{"formula": "In2La5Sb", "sg": "I4/mcm", "xc": "DFT (r2SCAN)", "resistivity times mean free path along worst axis [×10⁻¹⁶ Ω m²]": 43.8, "spin polarisation of current [%]": -13}
{"formula": "AuTeSe4", "sg": "C2/m", "xc": "r2SCAN+rVV10", "plasma frequency [eV]": 2.67, "rms Fermi velocity [×10⁵ m/s]": 4.19, "resistivity times mean free path [×10⁻¹⁶ Ω m²]": 30.4, "lowest plasma frequency [eV]": 2.07, "highest plasma frequency [eV]": 3.07, "resistivity times mean free path along best axis [×10⁻¹⁶ Ω m²]": 23.3}
{"formula": "ICl3", "sg": "P21/c", "case": "Cl vacancy, site 4e at 0.29 0.08 0.32", "xc": "DD-RSH-CAM", "transition level above valence band (+1/0) [eV]": 1.62, "transition level below conduction band (+1/0) [eV]": 2.30, "transition level above valence band (0/-1) [eV]": 2.18, "transition level below conduction band (0/-1) [eV]": 1.74}
{"formula": "stannite SnCdCu2Se4", "xc": "r2SCAN+rVV10", "net moment [μB per atom]": 0.00}
{"formula": "V3O2F6", "sg": "P-1", "xc": "r2SCAN+U", "energy above hull [meV/atom]": 65, "density [g/cm³]": 3.79}
{"formula": "SrBi2HfO6", "sg": "R3", "xc": "DFT (r2SCAN)", "lowest optical phonon at the zone centre (negative if imaginary) [cm⁻¹]": 71.45}
{"formula": "Al5Mg2Y", "sg": "I4/mmm", "xc": "DFT (r2SCAN)", "colour CIELAB (L*)": 87, "colour CIELAB (a*)": -2, "colour CIELAB (b*)": -1, "colour CIELAB (C*)": 2}
{"formula": "R-3m RbYS2(10-11) on Pnma Ca3SiO(001)", "xc": "r2SCAN+rVV10 with HSE06 band edges", "valence offset (film less substrate) [eV]": -3.37, "conduction offset (film less substrate) [eV]": -0.705}
{"formula": "KSrFeCmO6", "sg": "F-43m", "xc": "r2SCAN+U", "reflectance (450 nm) [%]": 24, "reflectance (550 nm) [%]": 33, "reflectance (633 nm) [%]": 42, "reflectance (650 nm) [%]": 46}
{"formula": "Y2Si3O3N4 melilite", "xc": "DFT (r2SCAN)", "calculated band gap [eV]": 3.28}
{"formula": "RuMg2H6 (331)", "sg": "Fm-3m", "case": "2 H (out of MgH3) termination above MgH (out of MgH3) and Ru, from the bulk band edges", "xc": "DFT (r2SCAN)", "surface electron affinity [eV]": 2.72}
{"formula": "ZrSrSb2", "sg": "R-3m", "case": "in the SrTiSb2 lattice", "xc": "BLYP", "density of states within about 0.2 eV of the Fermi level [states/eV per atom]": 0.219, "mean Fermi velocity [10⁵ m/s]": 5.841}
{"formula": "MoZnO3", "sg": "C2/c", "xc": "r2SCAN+U", "volume [Å³ per atom]": 11.2}
{"formula": "Sc3Pd2Au4", "sg": "I4/mmm", "case": "spin-orbit: if heavy", "xc": "the Boltzmann equation for a metal (on r2SCAN's electron-phonon coupling, with PBEsol's spin-orbit correction)", "phonon-limited resistivity at 300 K [μΩ cm]": 17.26, "phonon-limited resistivity at 300 K along the best direction in r2SCAN, with any correction for spin-orbit coupling [μΩ cm]": 15.55, "ratio of the highest to the lowest resistivity by direction in r2SCAN, with any correction for spin-orbit coupling": 1.42, "mean free path of electrons at 300 K in r2SCAN, with any correction for spin-orbit coupling [nm]": 9.3, "Drude lifetime of the electrons at 300 K in r2SCAN, with any correction for spin-orbit coupling [fs]": 17.2, "resistivity at 300 K of a square wire 8 nm wide in r2SCAN, with any correction for spin-orbit coupling [μΩ cm]": 28.1}
{"formula": "MnSnO5P", "sg": "P-1", "xc": "r2SCAN+U", "distance to the next valence band of its spin [eV]": 0.22}
{"formula": "AlZn2Mg", "sg": "Cmcm", "xc": "DFT (r2SCAN)", "states at the Fermi level [per eV per atom]": 0.18}